We ran DFT (r2SCAN) on PbSi5N8 [R-3m] and found that its conventional cell volume (hexagonal axes, Z = 3) is 394.5 Å³.